Computed values

Q: What does r2SCAN+rVV10 give for Ba<sub>6</sub>AsSe<sub>2</sub>I<sub>3</sub> (#12)?
A: The zz component of the As electric-field-gradient tensor in its principal axis system is 1.96 ×10²¹ V/m², the arsenic electric field gradient (EFG) asymmetry parameter is 0.02, the modulus of the arsenic nuclear quadrupole coupling e²Qq/h is 14.7 MHz, the highest NQR transition frequency for As is 7.37 MHz, the zz component of the Se electric-field-gradient tensor in its principal axis system is 1.66 ×10²¹ V/m² and the selenium electric field gradient (EFG) asymmetry parameter is 0.05.

Task: estimate the hybrid DFT (HSE06) result for a Zn<sub>N</sub> center in MgZn<sub>2</sub>N<sub>2</sub> (#164) (remark: further charges may be stable).
Answer: (+2/+3) thermodynamic transition level above the valence band edge 1.08 eV, (+2/+3) thermodynamic transition level below the conduction band edge 0.37 eV, (+1/+2) thermodynamic transition level above the valence band edge 1.25 eV and (+1/+2) thermodynamic transition level below the conduction band edge 0.20 eV

Q: What does DFT (r2SCAN) give for the (0001) surface of PbAl2Sb2O7 (R32)?
A: The surface formation energy is 0.39 J/m2.

Task: estimate the DFT-PBEsol result for ZnZr3N4 (I4/mmm).
Answer: lowest zone-centre optic mode frequency (negative when imaginary) 116.7 cm-1, phonon-induced electrical resistivity parallel to the basal plane at room temperature 20.55 micro-ohm cm, phonon resistivity ρ<sub>ph</sub> parallel to c at room temperature 53.71 micro-ohm cm, dimensionless electron–phonon coupling λ<sub>el</sub>-ph 0.673 and electronic mean free path ℓ at room temperature 5.095 nm

Q: What does hybrid DFT (HSE06) give for the (11-20) surface of FrPbCO<sub>3</sub>F (#187) (5.4 Å film)?
A: The computed electronic band gap is 4.85 eV.

Task: estimate the r2SCAN+rVV10 result for Sr(OH)Cl·4H<sub>2</sub>O (#2).
Answer: hull distance 0.0 meV/atom, cohesive energy (E<sub>coh</sub>) 3.82 eV atom⁻¹ and volumetric mass density 2.28 g cm⁻³

Task: estimate the r2SCAN+rVV10 result for Tl2CeSnTe4 (P2/m).
Answer: ΔH<sub>f</sub> -0.74 eV atom⁻¹

Q: What does EAM (force field) give for Ti<sub>3</sub>TaAl<sub>4</sub> (#12)?
A: The lowest zone-centre optic mode frequency (negative when imaginary) is -54.30 cm-1.

Task: estimate the r2SCAN+rVV10 result for monolayer MoTe2 on Re(0001).
Answer: unrelaxed work of separation W<sub>sep</sub> 1.327 J/m2, equilibrium interlayer distance d<sub>eq</sub> 2.649 angstrom, WF of the contact 5.177 eV and change in vacuum level upon adsorption of the 2D material -0.953 eV

Task: estimate the DFT (r2SCAN) result for LaY<sub>2</sub>SnC (#123).
Answer: ρ × λ (worst axis) 26.4 ×10⁻¹⁶ Ω m²

Task: estimate the r2SCAN+rVV10 result for RbHoSe<sub>4</sub> (#125).
Answer: average volume per atom 27.4 Å3/atom

Q: What does DFT (r2SCAN) give for La<sub>2</sub>Cr<sub>3</sub>Si<sub>4</sub> (#14)?
A: The zz component of the La electric-field-gradient tensor in its principal axis system is 8.43 ×10²¹ V/m², the lanthanum electric field gradient (EFG) asymmetry parameter is 0.48, the modulus of the lanthanum nuclear quadrupole coupling e²Qq/h is 42.0 MHz and the highest NQR transition frequency for La is 8.78 MHz.